Calculated properties

| Formula | Symmetry | System | Functional | Remark | Result |
|---|---|---|---|---|---|
| Y2Mo4O15 | P2_1/c, monoclinic | antisite Mo on the Y sublattice | r2SCAN with HSE06 band edges | further charges may be stable | transition level above valence band (+3/+2) 1.70 eV; transition level below conduction band (+3/+2) 3.10 eV; transition level above valence band (+2/+1) 2.31 eV; transition level below conduction band (+2/+1) 2.49 eV; transition level above valence band (+1/0) 3.49 eV; transition level below conduction band (+1/0) 1.31 eV |
| ordered Mg0.5Zn0.5Se | Pmc2_1, orthorhombic | Al replacing Zn | r2SCAN+rVV10 with HSE06 band edges | - | transition level above valence band (+1/0) 2.96 eV; transition level below conduction band (+1/0) 0.04 eV |
| rock-salt CaO | Fm-3m | O vacancy | r2SCAN with HSE06 band edges | further charges may be stable | transition level above valence band (+2/+1) 2.12 eV; transition level below conduction band (+2/+1) 3.19 eV; transition level above valence band (+1/0) 3.92 eV; transition level below conduction band (+1/0) 1.39 eV |
| SrTiSiO5 | C2/c | Nb on Ti's site | r2SCAN with HSE06 band edges | further charges may be stable | transition level above valence band (+1/0) 3.59 eV |
| SbO(AsO4) | P2_12_12_1, orthorhombic | O vacancy, crystallographic site 4a located at 0.19, 0.02, 0.81 | DD-RSH-CAM | - | transition level above valence band (+2/0) 3.90 eV; transition level below conduction band (+2/0) 2.40 eV; transition level above valence band (0/-1) 5.43 eV; transition level below conduction band (0/-1) 0.87 eV; transition level above valence band (-1/-2) 5.83 eV; transition level below conduction band (-1/-2) 0.47 eV |
| Ba2Ge | Pnma, orthorhombic | Ge vacancy | DD-RSH-CAM | further charges may be stable | transition level above valence band (+2/+1) 0.18 eV; transition level below conduction band (+2/+1) 0.01 eV; transition level above valence band (+1/0) 0.19 eV; transition level below conduction band (+1/0) 0.00 eV |
| Ca2BiGaO6 | P21/c | Bi on Ga's site | r2SCAN with HSE06 band edges | further charges may be stable | transition level above valence band (+2/+1) 2.43 eV; transition level above valence band (+1/0) 2.54 eV; transition level below conduction band (+1/0) 0.20 eV |
| Sr5P8 | C2/m, monoclinic | O replacing P, Wyck. 4i, x/a = 0.29, y/b = 0, z/c = 0.74 | DD-RSH-CAM | - | transition level above valence band (+1/-1) 1.50 eV; transition level below conduction band (+1/-1) 0.48 eV |